Calculated properties

Zr3Bi2Sb in Cmcm by r2SCAN+rVV10 → resistivity times mean free path along worst axis 33.4 ×10⁻¹⁶ Ω m²
Cr$_{2}$Ba$_{3}$O$_{8}$ in C2, #5 by spin-polarised G₀W₀@HSE06 (with r2SCAN+U's spin-orbit coupling added) → splitting of the conduction edge between the spins by G0W0 from HSE06 with spin-orbit coupling 0.58 eV, band gap by G0W0 from HSE06 with spin-orbit coupling 2.78 eV, margin from the conduction edge up to the lowest empty d level by G0W0 from HSE06 with spin-orbit coupling 0.00 eV